Task: estimate the PET-MAD-S 1.6 (machine-learned potential) result for chalcopyrite AgAlSe2 [I-42d].
Answer: unit cell volume 393.5 Å³ and number of formula units Z 4

Q: What does PET-OMat-S (machine-learned potential) give for Hf3Zn2Sn [P4/mmm]?
A: The unit cell volume is 116.1 Å³ and the number of atoms in the cell is 6.

Q: What does PET-OMAD-S (machine-learned potential) give for Ca2SnSe3 [P-3m1]?
A: The unit cell volume is 155.6 Å³ and the number of atoms in the cell is 6.

Task: estimate the r²SCAN+rVV10 result for AuSn5Se4 [I4/mmm].
Answer: unit cell volume 512.2 Å³ and number of formula units Z 2

Q: What does DFT (LDA) give for TiAu3 [Pm-3m]?
A: The unit cell volume (Z = 1) is 66.01 Å³.

Task: estimate the PET-OMat-S (machine-learned potential) result for Au2ClI [R-3m].
Answer: unit cell volume (hexagonal axes, 12 atoms) 295.5 Å³ and volume per atom 24.62 Å³

Q: What does DFT-r2SCAN give for SrMgAu5 [I-4m2]?
A: The unit cell volume (Z = 2) is 282.5 Å³.

Task: estimate the PET-MAD-S 1.6 (machine-learned potential) result for ScInGaN3 [C2/c].
Answer: unit cell volume (24 atoms) 266.9 Å³